Simulation summary

SrBa3Te4 [Cmmm] by r2SCAN+rVV10 → mean phonon frequency (Ba) 84 cm-1, mean phonon frequency (Sr) 96 cm-1, mean phonon frequency (Te) 84 cm-1
NbSnSe2 [P63/mmc] by r2SCAN → wavelength (dip in reflectance) 530 nm, reflectance (dip in reflectance) 39 %